## tetragonal NiPt₅ intermetallic [P4/mmm, tetragonal]
PBEsol+DMFT results
γ: 31.122 mJ/(mol K²)

## amorphous Bi54La26Hf20 oxide
r²SCAN+rVV10 results
remark: a learned potential made the glass
vibrational entropy at 300 K: 3.24 k_B per atom
ZPE: 52.4 meV atom⁻¹

## amorphous hafnium aluminum oxynitride (Al/(Hf+Al) = 0.07, N/(N+O) = 0.5)
r²SCAN+rVV10 results
remark: a learned potential made the glass
vibrational entropy at 300 K: 2.47 k_B per atom
ZPE: 68.8 meV atom⁻¹

## monoclinic Zr₄ZnIn intermetallic [C2/m, monoclinic]
r2SCAN results
E above hull: 86 meV atom⁻¹
cohesive energy (E_coh): 4.66 eV/atom
DOS at EF: 0.73 per eV per atom
unenhanced Sommerfeld coefficient γ: 10.38 mJ/(mol K²)
density ρ: 7.05 g/cm³

## orthorhombic Ca₄Zn₃Si (calcium zinc silicide) [Pmm2, orthorhombic]
r2SCAN results
E above hull: 46 meV atom⁻¹
cohesive energy (E_coh): 2.52 eV/atom
DOS at EF: 0.55 per eV per atom
unenhanced Sommerfeld coefficient γ: 10.32 mJ/(mol K²)
density ρ: 3.10 g/cm³

## monoclinic Na₃Fe₂Cl₈ (sodium iron chloride) [C2/m, monoclinic]
r²SCAN+U+rVV10 results
E above hull: 54 meV atom⁻¹
DOS at EF: 0.59 per eV per atom
unenhanced Sommerfeld coefficient γ: 18.1 mJ/(mol K²)
density ρ: 2.41 g/cm³

## orthorhombic SrLaGe₃ (strontium lanthanum germanide) [Cmcm, orthorhombic]
r2SCAN results
E above hull: 77 meV atom⁻¹
cohesive energy (E_coh): 4.16 eV/atom
DOS at EF: 0.47 per eV per atom
unenhanced Sommerfeld coefficient γ: 5.60 mJ/(mol K²)
density ρ: 5.69 g/cm³

## Ti3GeN2 [P63/mmc]
PBEsol+DMFT at 600 K with a fixed double counting results
relative DMFT spectral weight of the magnetic ions at the poorer gap edge (taken as 0 for no gap or a gap set by a wide band): 0.00 %
electronic heat capacity coefficient by DMFT: 7.02 mJ/(mol K²)

## hexagonal RbZnF₃ [P6₃/mmc, hexagonal]
r2SCAN results
phonon contribution to the entropy (T = 50 K): 14.0 J/(mol K)
phonon contribution to the entropy (T = 100 K): 47.5 J/(mol K)
phonon contribution to the entropy (T = 200 K): 107.0 J/(mol K)
phonon contribution to the entropy (T = 298 K): 150.0 J/(mol K)
phonon contribution to the entropy (T = 600 K): 232.5 J/(mol K)
phonon contribution to the entropy (T = 1000 K): 295.0 J/(mol K)

## FePd6Ag [P4/mmm]
r2SCAN results
E above hull: 21 meV atom⁻¹
cohesive energy (E_coh): 4.12 eV/atom
DOS at EF: 0.80 per eV per atom
unenhanced Sommerfeld coefficient γ: 15.04 mJ/(mol K²)
density ρ: 11.16 g/cm³

## orthorhombic MgZr₅Ru₆ intermetallic [Immm, orthorhombic]
r²SCAN, harmonic results
band-edge frequency ratio f_upper/f_lower of the first phononic bandgap calculated with r2SCAN (1 if no gap exists): 1.05
phonon zero-point energy computed with the r2SCAN functional: 33.5 meV atom⁻¹
vib. entropy (298 K, r2SCAN): 366 J/(mol K)

## orthorhombic B1 F4 In1 [Pnma, orthorhombic]
r2SCAN results
heat capacity at constant volume (50 K): 57.6 J/(mol K)
heat capacity at constant volume (100 K): 73.8 J/(mol K)
heat capacity at constant volume (200 K): 94.2 J/(mol K)
heat capacity at constant volume (298 K): 109.8 J/(mol K)
heat capacity at constant volume (600 K): 133.8 J/(mol K)
heat capacity at constant volume (1000 K): 143.4 J/(mol K)